First-principles data

RbGaHf2O6 in P4/mmm by MACE-MPA-0+D3(BJ) (machine-learned potential) => cell volume 146.2 Å³, number of atoms in the cell 10
HfCaH₆ in R3̄m by DFT-PBE => cell volume V (hexagonal axes) 183.2 Å³, number of formula units Z 3, volume per atom 7.634 Å³
GaAlO3 in R3c by PBE+D3(BJ) => cell volume V (hexagonal axes, 30 atoms) 276.2 Å³
GaTlTe₂ in I4/mcm by DFT-PBE => volume of the conventional unit cell 517.6 Å³, number of atoms in the cell 16, volume per atom 32.35 Å³
Na2NiPbO4 in P2/m by DFT-PBEsol => cell volume (Z = 1) 94.99 Å³
GaNi₂Mg in P4₂/mmc by DFT-r2SCAN => volume of the conventional unit cell 203.2 Å³, number of atoms in the cell 16
Sc2Ga3N5 in Imm2 by DFT-r2SCAN => cell volume V 250.8 Å³, number of formula units Z 2
AlN in P4₂/mnm by DFT-r2SCAN => unit cell volume 86.43 Å³, number of formula units Z 4